First-principles data

According to r²SCAN, KAg(NO3)2 (C2/c) has a hole effective mass at 17° from [101] of 9.6 m0, a hole effective mass along the b axis of 18 m0 and a hole effective mass at 3° from [10−1] of 49 m0. According to r²SCAN, CaCu5-type Cu<sub>5</sub>Gd has a formation energy of -0.2 eV atom⁻¹. According to r²SCAN, hafnium zinc carbide (Hf<sub>3</sub>ZnC<sub>2</sub>) (P6<sub>3</sub>/mmc) has a R(450 nm) of 36 %, a R(550 nm) of 36 %, a R(633 nm) of 50 % and a R(650 nm) of 50 %. According to HSE, La3AsO6 (Cmc21) has a calculated band gap of 4.4 eV. At the r²SCAN level, calcium hafnium oxide (CaHf<sub>15</sub>O<sub>31</sub>) (P1) shows a formation energy relative to the convex hull of 48 meV atom⁻¹, a cohesive energy of the solid of 7.69 eV atom⁻¹, a ρ<sub>calc</sub> of 9.54 g/cm3, a formation energy with SOC of -3.733 eV atom⁻¹ and a SOC-corrected cohesive energy of 7.57 eV atom⁻¹. According to r²SCAN, barium platinum phosphide (BaPt<sub>2</sub>P<sub>4</sub>) (Immm) has a cell volume per atom of 20 Å³/atom. According to r2SCAN + spin-orbit coupling, holes in CuAlSiSe4 (I-4) has a Seebeck coefficient S at T = 900 K and doping concentration 1e+18 cm⁻³ of 837 uV/K, a Seebeck coefficient S at T = 900 K and doping concentration 1e+19 cm⁻³ of 638 uV/K, a Seebeck coefficient S at T = 900 K and doping concentration 1e+20 cm⁻³ of 440 uV/K and a Seebeck coefficient S at T = 900 K and doping concentration 1e+21 cm⁻³ of 240 uV/K. At the r2SCAN+rVV10, with independent particles level, vanadium telluride (VTe<sub>2</sub>) (P-6m2) shows a thin-film extinction coefficient (k) at λ = 365 nm of 2.69 and a refractive index n of the film at 365 nm of 3.14. According to r2SCAN+rVV10, LaSe2 (P4/nmm) has a λ at the reflectance dip of 520 nm and a dip reflectance of 15 %. At the HSE level, Ba2CuZn2P3 (P63/mmc) shows a calculated band gap of 0.5 eV. At the SevenNet-0 (machine-learned potential) level, B2 InRh (remark: without LO-TO splitting) shows an ω<sub>max</sub>(Γ) of 149 cm⁻¹. According to r2SCAN+rVV10, La<sub>2</sub>Ge<sub>2</sub>Te (R-3m) has a cell volume per atom of 28 Å³/atom. At the r²SCAN level, Sc7C2Bi3 (Cmmm) shows a cell volume per atom of 20 Å³/atom. According to GGA-PBEsol, silver iron sulfide (AgFeS<sub>2</sub>) (I-4) (remark: without LO-TO splitting) has an ω<sub>max</sub>(Γ) of 397 cm⁻¹. At the r²SCAN level, HfPd<sub>2</sub>Cu intermetallic (I4/mmm) shows a cell volume per atom of 15 Å³/atom. At the r2SCAN+U level, nickel aluminum tungsten oxide (NiAlW<sub>2</sub>O<sub>8</sub>) (P1) shows a compression modulus of 205 GPa.